Simulation summary

Compound	Symmetry	Theory	Remark	Result
monoclinic BeHPO4·H2O	#9	r²SCAN	-	unit cell volume (40 atoms) 362.0 Å³
cubic Ca1 N16 Tb3 Y12	#229	r²SCAN	-	unit cell volume (64 atoms) 944.6 Å³
orthorhombic Cu2 Ga1 Te3	#44	r2SCAN+rVV10	-	unit cell volume (12 atoms) 312.4 Å³
GdPdAs	P63mc	r²SCAN	-	unit cell volume 122.2 Å³; number of atoms in the cell 6
monoclinic Au3 Sb2 Tl2	#10	r²SCAN	-	unit cell volume (7 atoms) 195.0 Å³; volume per atom 27.85 Å³
orthorhombic Hg6 S1 Se2 Te3	#25	LDA	-	unit cell volume 364.3 Å³; number of formula units Z 1; volume per atom 30.36 Å³
monoclinic Br4 Cs2 O2 Os1	#12	r2SCAN+D3(BJ)-ATM	-	unit cell volume (18 atoms) 574.2 Å³
tetragonal Br1 Cl1 I2 La4 O4	#107	AM05	doubtful: it relaxed to a cell whose proportions differ from the given one's by over 8%	unit cell volume 658.2 Å³; number of formula units Z 2
monoclinic Ag1 Au1 N2 O6	#3	r²SCAN	-	unit cell volume (10 atoms) 134.0 Å³
Ti3Al	Pmmn	GGA-PBEsol	-	unit cell volume (Z = 2) 129.4 Å³
hexagonal Mg2 N1 Sn1	#194	r²SCAN	-	unit cell volume 135.1 Å³; number of atoms in the cell 8
monoclinic Al4 Ta1	#12	GGA-PBE	-	unit cell volume (10 atoms) 169.8 Å³
BaCdInBi2	R-3m	r2SCAN+rVV10	-	unit cell volume (hexagonal axes) 1072 Å³; number of atoms in the cell 30
ZrZnBi2	I4/mmm	r2SCAN+rVV10	-	unit cell volume 404.6 Å³; number of atoms in the cell 16
WC-type TaC	P-6m2	GGA-PBEsol	-	unit cell volume 22.62 Å³; number of formula units Z 1
Ti8CO	Fm-3m	SCAN	-	unit cell volume (40 atoms) 584.2 Å³
tetragonal Cd1 Mn1 Si1	#129	MACE-MPA-0 (machine-learned potential)	-	unit cell volume 96.86 Å³; number of atoms in the cell 6; volume per atom 16.14 Å³
cubic Ge1 Ti1	#216	GGA-PBE	-	unit cell volume (Z = 4) 200.2 Å³
TiIn	P4/mmm	optB88-vdW	-	unit cell volume (Z = 1) 38.13 Å³
tetragonal S3 Se1 Zr4	#107	vdW-DF3-opt1	-	unit cell volume 291.4 Å³; number of formula units Z 2
rhombohedral Cd1 Cl6 Na2 Pb1	#146	PBEsol+D3	-	unit cell volume (hexagonal axes, Z = 3) 747.2 Å³
orthorhombic Cl2 H1 Na1	#58	AM05	-	unit cell volume 175.9 Å³; number of atoms in the cell 8; volume per atom 21.99 Å³
Ag2InSbSe4	I-4m2	r²SCAN	-	unit cell volume 369.6 Å³; number of atoms in the cell 16; volume per atom 23.10 Å³
La4GeN3	P21/m	r²SCAN	-	unit cell volume (16 atoms) 339.4 Å³
rhombohedral AgNbO3 (silver niobate)	#161	r2SCAN+rVV10	-	unit cell volume (hexagonal axes) 363.9 Å³; number of atoms in the cell 30
GdFe4B	P6/mmm	r²SCAN	-	unit cell volume 158.9 Å³; number of formula units Z 2
tetragonal Ge2 O8 Ta1 Y1	#82	PET-MAD-S 1.6 (machine-learned potential)	-	unit cell volume 253.6 Å³; number of formula units Z 2
Ag2GaSbTe4	Fmm2	r2SCAN+rVV10	-	unit cell volume (Z = 4) 1010 Å³
rhombohedral Fe1 Hf2 Li1 O6	#146	HSE06	-	unit cell volume (hexagonal axes, Z = 3) 341.5 Å³
beta-magnesium sulfate	-	r²SCAN	-	unit cell volume 279.6 Å³; number of formula units Z 4; volume per atom 11.65 Å³
orthorhombic C4 Ta3 Y1	#65	r²SCAN	-	unit cell volume (Z = 2) 192.3 Å³; volume per atom 12.02 Å³
cubic C3 Ge1 Si4	#215	PET-OMAD-S (machine-learned potential)	-	unit cell volume (Z = 1) 101.2 Å³; volume per atom 12.65 Å³